Calculated properties

GaInAg₂O₄ (P3̄m1, trigonal), indium-site vacancy, in equilibrium with the phases into which the crystal would decompose by r²SCAN with HSE06 band edges (remark: further charges may be stable) → formation energy with Fermi level at valence band top (charge +1) 4.95 eV, formation energy with Fermi level at valence band top (charge -1) 5.89 eV, formation energy with Fermi level at valence band top (charge -2) 6.36 eV, formation energy with Fermi level at valence band top (charge -3) 7.47 eV
Al₃Sr₃Ge₂SbO₁₄ (P321, trigonal), silicon at the antimony position, in the growth that favours it most by r²SCAN with HSE06 band edges (remark: further charges may be stable) → formation energy with Fermi level at valence band top (charge 0) 2.21 eV, formation energy with Fermi level at valence band top (charge -1) 4.48 eV
C₉H₈O₄S (P1̄, triclinic), fluorine at the oxygen position, site 2i at 0.24 0.61 0.89, in equilibrium with the phases into which the crystal would decompose by r²SCAN+rVV10 with HSE06 band edges → formation energy with Fermi level at valence band top (charge 0) 2.60 eV, formation energy with Fermi level at valence band top (charge -1) 3.85 eV, formation energy with Fermi level at valence band top (charge -2) 7.63 eV
Ga2O3 (Pbcn), Al on Ga's site, in the growth that favours it most by r²SCAN with HSE06 band edges → formation energy with Fermi level at valence band top (charge +2) -1.20 eV
Mg3Sb2 (P-3m1), interstitial Sb, in the growth that favours it most by r²SCAN+rVV10 with HSE06 band edges → formation energy with Fermi level at valence band top (charge 0) 2.03 eV, formation energy with Fermi level at valence band top (charge -1) 2.04 eV
LiNbO3-type ZnGeO3 (R3c), interstitial Ge, in the growth that favours it most by r²SCAN with HSE06 band edges → formation energy with Fermi level at valence band top (charge +2) -0.28 eV, formation energy with Fermi level at valence band top (charge +1) 2.97 eV, formation energy with Fermi level at valence band top (charge 0) 6.42 eV
TbSF (P4/nmm, tetragonal), magnesium at the terbium position, in the growth that favours it most by r²SCAN with HSE06 band edges (remark: further charges may be stable) → formation energy with Fermi level at valence band top (charge 0) 1.87 eV, formation energy with Fermi level at valence band top (charge -1) 2.32 eV
SrBiS2F (P4/nmm), Bi vacancy, in the growth that favours it most by r²SCAN+rVV10 with HSE06 band edges (remark: By its imaginary polar vibration the perfect crystal would distort at 0 K, and these numbers are for the undistorted form) → formation energy with Fermi level at valence band top (charge -3) 4.18 eV
AlLi₃N₂ (Ia3̄, cubic), magnesium at the lithium position, in the growth that favours it most by r²SCAN with HSE06 band edges (remark: further charges may be stable) → formation energy with Fermi level at valence band top (charge +1) -1.87 eV, formation energy with Fermi level at valence band top (charge 0) 2.21 eV
SrY2S4 (Cmcm), La on Sr's site, in the growth that favours it most by r²SCAN+rVV10 with HSE06 band edges (remark: Its formation energy is below zero at every Fermi level, so either the crystal takes up this defect in bulk, or a competing phase that would limit it isn't listed) → formation energy with Fermi level at valence band top (charge +1) -2.47 eV, formation energy with Fermi level at valence band top (charge 0) -0.25 eV
Cs3AsS4 (Pnma), N on S's site, site 4c at 0.21 0.25 0.75, in the growth that favours it most by r²SCAN+rVV10 with HSE06 band edges → formation energy with Fermi level at valence band top (charge +2) 1.72 eV, formation energy with Fermi level at valence band top (charge +1) 1.96 eV, formation energy with Fermi level at valence band top (charge 0) 3.06 eV, formation energy with Fermi level at valence band top (charge -1) 5.12 eV
chalcopyrite Ga₀.₅Al₀.₅P, aluminum-site vacancy, in the growth that favours it most by r²SCAN with HSE06 band edges (remark: further charges may be stable) → formation energy with Fermi level at valence band top (charge -3) 7.56 eV
InMg₂SbN₄ (Pmn2₁, orthorhombic), magnesium-site vacancy, in equilibrium with the phases into which the crystal would decompose by r²SCAN with HSE06 band edges (remark: further charges may be stable) → formation energy with Fermi level at valence band top (charge -2) 8.82 eV
Hf₃Ba₄O₁₀ (I4/mmm, tetragonal), oxygen-site vacancy, site 4e at 0 0 0.07, in the growth that favours it most by r²SCAN with HSE06 band edges (remark: further charges may be stable) → formation energy with Fermi level at valence band top (charge +2) -6.23 eV, formation energy with Fermi level at valence band top (charge +1) -2.90 eV, formation energy with Fermi level at valence band top (charge 0) 1.41 eV
scheelite-type VLuO₄, vanadium-site vacancy, in the growth that favours it most by r²SCAN with HSE06 band edges (remark: further charges may be stable) → formation energy with Fermi level at valence band top (charge -4) 17.68 eV, formation energy with Fermi level at valence band top (charge -5) 20.53 eV
LiGeSe₂ (P1̄, triclinic), bromine at the selenium position, site 2i at 0.26 0.66 0.07, in the growth that favours it most by r²SCAN with HSE06 band edges (remark: further charges may be stable) → formation energy with Fermi level at valence band top (charge +1) -0.35 eV, formation energy with Fermi level at valence band top (charge -1) 2.39 eV